Computed values

[r²SCAN with spin–orbit coupling] orthorhombic La2NI2F (Ibam): valence split off energy = 0.33 eV, valence spin splitting = 0.00 meV, valence spin splitting coefficient α = 0.00 eV Å, conduction spin splitting = 0.00 meV, conduction spin splitting coefficient α = 0.00 eV Å
[r²SCAN with spin–orbit coupling] Ba2TeI2 (P-3m1): valence split off energy = 0.79 eV, valence spin splitting = 0.00 meV, valence spin splitting coefficient α = 0.00 eV Å, conduction spin splitting = 0.00 meV, conduction spin splitting coefficient α = 0.00 eV Å
[r²SCAN with spin–orbit coupling] tetragonal MgK2SiTe4 (I-42m): valence split off energy = 0.45 eV, valence spin splitting = 0.00 meV, conduction spin splitting = 0.00 meV
[r²SCAN with spin–orbit coupling] cubic double perovskite MgSr2TeO6: valence split off energy = 0.018 eV, valence spin splitting = 0.00 meV, valence spin splitting coefficient α = 0.00 eV Å, conduction spin splitting = 0.00 meV, conduction spin splitting coefficient α = 0.00 eV Å